DFT results

MnPdS4 [Imma, No. 74] / DFT (r2SCAN) / DOS effective mass m_d* of the conduction band 1.0 m₀ / 300 K effective density of conduction-band states N_C 2.5e+19 cm⁻³ / energy distance to the next-lowest conduction band with the same spin orientation 0.00 eV / effective mass of a hole (m*_h) 0.82 m₀ / m_h* (DOS) 1.2 m₀ / effective density of states for holes at T = 300 K 3.4e+19 cm⁻³
YSc5Al3 [P6_3/mcm, No. 193] / DFT (r2SCAN) / shear elastic modulus 49.3 GPa / Young's modulus E 119 GPa / Poisson coefficient 0.21 / D_calc 3.28 g/cm^3 / B 68.4 GPa / universal elastic anisotropy (A_U) 0.09
Zr4Pt13Au3 [Pmm2, No. 25] / DFT (r2SCAN) / atomic volume 16.4 Å^3/atom
Cs2RbGaO3 [C2/m, No. 12] / DFT (r2SCAN) / atomic volume 22.4 Å^3/atom
NbAsPCl13 [Cmc21] / r2SCAN+rVV10 / E(VB) − E(VB−1) 0.00 eV
EuAuIn4 [Cmcm] / DFT (r2SCAN) / europium 5d density of states at the Fermi energy per eV per europium atom 0.33 / europium 4f density of states at the Fermi energy per eV per europium atom 0.29 / gold 5d density of states at the Fermi energy per eV per gold atom 0.064 / indium 5s density of states at the Fermi energy per eV per indium atom 0.083 / indium 5p density of states at the Fermi energy per eV per indium atom 0.21
TaSb3S8 [R-3m, No. 166] / r2SCAN+rVV10 / average second-order on-site IFC of Ta atoms 172 N/m / average second-order on-site IFC of Sb atoms 134 N/m / average second-order on-site IFC of S atoms 102 N/m
CaFe2AsN [Cmcm, No. 63] / DFT (r2SCAN) / EFG V_zz (Ca) 2.11 ×10²¹ V/m² / quadrupole asymmetry parameter for calcium 0.16 / unsigned quadrupole coupling constant (QCC) of Ca 2.08 MHz / highest NQR transition frequency for Ca 0.445 MHz / EFG V_zz (Fe) -2.63 ×10²¹ V/m² / quadrupole asymmetry parameter for iron 0.62